DFT results

crystal, space group, functional, result
As7 In8 P1, I-42m, GFN1-xTB (tight binding), unit-cell volume 892.7 Å³; number of atoms in the cell 32; volume per atom 27.90 Å³
H1 N1 Sr2, R3m, SOGGA, unit-cell volume (hexagonal axes) 231.0 Å³; number of formula units Z 3
Ir2 Ru4 Ta1 W1, C2/m, r²SCAN+SOC, unit-cell volume 230.2 Å³; number of atoms in the cell 16; volume per atom 14.39 Å³
Au5 Sn1, R32, HSE12, unit-cell volume (hexagonal axes) 330.6 Å³; number of formula units Z 3
As1 Cr1 Mn1, P4/nmm, r²SCAN+rVV10, unit-cell volume 94.68 Å³; number of atoms in the cell 6
wurtzite HgS, P63mc, GGA-PBEsol, unit-cell volume 102.2 Å³; number of atoms in the cell 4
Ag2 Ta1, Cmcm, r²SCAN, unit-cell volume (Z = 4) 206.6 Å³; volume per atom 17.22 Å³
Na2AgHgF7, Imma, HSE, unit-cell volume (Z = 4) 655.6 Å³